Formula & Functional & abs. cross section per particle volume (small sphere in water, 400–700 nm) [μm²/μm³] & abs. cross section per particle volume (small sphere in water, 700–1350 nm) [μm²/μm³] \\
\hline
Chevrel-type CdMo6Se8 & r²SCAN & 8.3 & 2.9 \\